Computed values

Ta2ZrMoP4 (P3m1) was studied in DFT (r2SCAN), where its volume of the conventional unit cell (Z = 1) equals 128.9 Å³ and its volume per atom equals 16.11 Å³.

Li3Al2 (R-3m) was studied in PET-OMAD-S (machine-learned potential), where its volume of the conventional unit cell (hexagonal axes, 15 atoms) equals 239.0 Å³.

orthorhombic TiNiSi (Pnma) was studied in CHGNet 0.3.0 (machine-learned potential), where its volume of the conventional unit cell (Z = 4) equals 159.1 Å³.

NdMoN3 (Pna21) was studied in DFT (r2SCAN), where its volume of the conventional unit cell equals 256.4 Å³ and its number of atoms in the cell equals 20.

IrCu (P-6m2) was studied in DFT (PBEsol), where its volume of the conventional unit cell equals 26.09 Å³, its number of formula units Z equals 1 and its volume per atom equals 13.04 Å³.

MgZn2-type TiZn2 was studied in PET-OMat-S (machine-learned potential), where its volume of the conventional unit cell equals 182.4 Å³, its number of atoms in the cell equals 12 and its volume per atom equals 15.20 Å³.

Within DFT (r2SCAN), Al3BC3 (R3c) is found to have a volume of the conventional unit cell (hexagonal axes, 42 atoms) of 440.2 Å³ and a volume per atom of 10.48 Å³.

Within DFT (r2SCAN), CsPbAsSe3 (P213) is found to have a volume of the conventional unit cell of 928.3 Å³ and a number of formula units Z of 4.

Ba2AuGaH8 (P4mm) was studied in PBE+D3(BJ), where its volume of the conventional unit cell equals 157.8 Å³ and its number of atoms in the cell equals 12.

Ca2Ag6Ga (R-3m) was studied in DFT (r2SCAN), where its volume of the conventional unit cell (hexagonal axes) equals 559.2 Å³ and its number of formula units Z equals 3.

argyrodite-type Ag7AsS6 was studied in r²SCAN+D3, where its volume of the conventional unit cell equals 1128 Å³ and its number of atoms in the cell equals 56.

Within r²SCAN+U, FeO2 (P-31m) is found to have a volume of the conventional unit cell (9 atoms) of 87.48 Å³.